Calculated properties

hexagonal GeSb4Te7 by optB86b-vdW -> unit cell volume 378.0 Å³, number of atoms in the cell 12
Rb2CoPt2Se4 (C2/m) by r2SCAN+rVV10 -> unit cell volume (18 atoms) 471.8 Å³
Al2Cu (P-3m1) by DFT-PBEsol -> unit cell volume 43.11 Å³, number of atoms in the cell 3
TlPF4 (C2, no. 5) by DFT-PBEsol -> unit cell volume 219.8 Å³, number of formula units Z 2